Simulation summary

Ca3In11 (Immm); r2SCAN; CIE L*: 87; color coordinate a*: -1; b* value: -2; C*ab: 2
Y8Ru3Pt2 (Cmmm); r2SCAN; CIE L*: 77; color coordinate a*: -2; b* value: 2; C*ab: 3